Formula	Space group	Theory	Vibrational heat capacity Cv at 298 K from r2SCAN+U harmonic phonons [J/(mol K)]
TlCuO	C2/c	r²SCAN+U, harmonic, at constant volume	66.3